Simulation summary

| Compound | Symmetry | Theory | Result |
|---|---|---|---|
| SrIrIn3 | Pnma | r2SCAN | total DOS at the Fermi energy calculated with SOC 0.53 per eV per atom |
| Rh6PtAl | C2/m | r2SCAN | total DOS at the Fermi energy calculated with SOC 1.11 per eV per atom; cohesive energy including spin-orbit coupling 5.31 eV/atom |
| Y2RhAu3Ga4 | P-4m2 | r2SCAN | total DOS at the Fermi energy calculated with SOC 0.42 per eV per atom |
| HfAu6Zn5 | P2/m | r2SCAN | total DOS at the Fermi energy calculated with SOC 0.27 per eV per atom |
| Pt6ZnIn | P4/mmm | r2SCAN | total DOS at the Fermi energy calculated with SOC 0.83 per eV per atom |
| Sc2Zr3Sn4 | P21/c | r2SCAN | total DOS at the Fermi energy calculated with SOC 0.63 per eV per atom |
| HfZrRhIr | F-43m | r2SCAN | total DOS at the Fermi energy calculated with SOC 0.85 per eV per atom; cohesive energy including spin-orbit coupling 6.71 eV/atom |
| Mg2AgSn | P4/mmm | r2SCAN | total DOS at the Fermi energy calculated with SOC 0.33 per eV per atom |
| Hf4MoAu3 | P4/mmm | r2SCAN | total DOS at the Fermi energy calculated with SOC 0.81 per eV per atom |
| La2RhIr4B4 | Fmmm | r2SCAN | total DOS at the Fermi energy calculated with SOC 0.29 per eV per atom; cohesive energy including spin-orbit coupling 6.53 eV/atom |
| Hf2GaGe | P21/m | r2SCAN | total DOS at the Fermi energy calculated with SOC 0.36 per eV per atom |
| YAuGa3 | I-4m2 | r2SCAN | total DOS at the Fermi energy calculated with SOC 0.18 per eV per atom |